Calculated properties

formula & symmetry & case & functional & remark & result \\
\hline
YMgAu4 & C2/m & - & DFT-r2SCAN & - & hyperbolic spectral bandwidth Δ(ħω) 0.00 eV; average interband contribution to Im(ε) in the 800–2500 nm range 23 \\
NaTl$_3$Np$_2$Te$_6$ & C2/m & - & r2SCAN+rVV10 shifted to the HSE06 gap & - & refractive index extrapolated to infinite wavelength 3.17; ε$_∞$ 10.0; RI at 589 nm 3.10; birefringence Δn at long wavelengths 0.136; Δn(589 nm) 0.152; direct-transition absorption onset at α = 1 × 10⁴ cm⁻¹ 1.33 eV \\
Na3Cu4O8 & C2/m & double counting: following, bands: r2scan, kelvin: 600 & r2SCAN+DMFT at 600 K & - & magnetic-ion character at the poorer band edge in DMFT, set to 0 if gapless or if a wide band determines the gap 0.00 % \\
rutile TiO$_2$ & P4$_2$/mnm & hydrogen interstitial paired with a magnesium-for-titanium substitution & DFT-HSE06 & sensitive to the host's soft mode; the host may rearrange around Mg_Ti–H_i(+2) & binding energy (> 0 is attractive) for Mg$_{Ti}$[0] + H$_{i}$[+1] + h⁺ → (Mg$_{Ti}$-H$_{i}$)[+2] 0.41 eV \\
BaRh$_2$Bi$_2$ & P2$_1$/m & - & r2SCAN+rVV10 & - & formation energy from the elements -0.52 eV atom⁻¹ \\
W$_3$Rh$_5$ & Amm2 & P = 6 GPa & DFT-r2SCAN & - & lowest ω$_{opt}$(Γ) (< 0 if imaginary) 100.3 cm⁻¹ \\
Hf$_4$SnAsN$_2$ & P$\bar{6}$m2 & - & DFT-r2SCAN & - & electronic density of states N(E$_F$) with SO coupling 0.27 per eV per atom \\
Sc$_2$TiPt$_9$ & P4/mmm & - & DFT-r2SCAN & - & C11 336 GPa; C12 178 GPa; C13 179 GPa; C33 335 GPa; C44 125 GPa; C66 126 GPa \\
amorphous HfYSiO$_x$N$_y$ (Hf:Y:Si = 50:39:11, O:N = 87:13) & - & - & r2SCAN+rVV10 & a learned potential made the glass & Cahill-Pohl minimum thermal conductivity at 300 K 0.94 W m⁻¹ K⁻¹; high-temperature limit of the Cahill-Pohl minimum thermal conductivity 1.1 W m⁻¹ K⁻¹; longitudinal sound velocity v$_l$ 5.11 km/s; v$_T$ 2.70 km/s \\
interface between a-Mg$_2$Pr$_2$O$_5$ and GaN & - & - & dielectric-dependent PBE0 & a learned potential made the glass; 4f levels left out & calculated E$_g$ (insulator) 5.161 eV \\
V$_2$WO$_8$ & Cm & native vanadium interstitial & r2SCAN with HSE06 band edges & further charges may be stable & (+5/+4) CTL above the VBM 2.24 eV \\
Ba(ClO3)2·H2O & C2/c & - & DFT-r2SCAN & - & square root of the a-axis mean-square displacement of Ba at 298 K 0.118 angstrom; Ba rms displacement from equilibrium along b, ⟨u_b²⟩^(1/2), at 298 K 0.117 angstrom; Ba c-axis RMS displacement at 298 K 0.111 angstrom; square root of the a-axis mean-square displacement of H at 298 K 0.246 angstrom; H rms displacement from equilibrium along b, ⟨u_b²⟩^(1/2), at 298 K 0.190 angstrom; H c-axis RMS displacement at 298 K 0.199 angstrom \\
KHgZnF6 & P-31c & - & DFT-r2SCAN & - & magnetic polarization J 0.077 T; P(E$_F$) -100 % \\
Be$_2$As$_2$O$_7$ & P$\bar{1}$ & - & DFT-r2SCAN & - & bulk modulus B 194 GPa \\
As$_2$Te$_2$S & R$\bar{3}$m & electrons & r2SCAN+SOC & The undoped crystal's own electrons and holes change the coefficient by 10 μV/K or more up to 10¹⁸ per cm³ at 600 K and up to 10¹⁹ at 900 K, and the second set's often at heavier doping and lower temperature too. Those values hang on the gap, and on giving electrons and holes the same relaxation time. r2SCAN usually makes a gap too narrow. HSE06 gives these bands a gap of 0.81 eV & thermoelectric power (TEP) at 600 K with doping of 1e+18 per cubic centimetre -444 uV/K; thermoelectric power (TEP) at 600 K with doping of 1e+19 per cubic centimetre -281 uV/K; thermoelectric power (TEP) at 600 K with doping of 1e+20 per cubic centimetre -159 uV/K; thermoelectric power (TEP) at 600 K with doping of 1e+21 per cubic centimetre -91 uV/K \\
attakolite (CaMnAl$_4$SiO$_3$(PO$_4$)$_3$(OH)$_5$) & - & - & DFT-HSE06 & - & calculated smallest direct gap 6.21 eV \\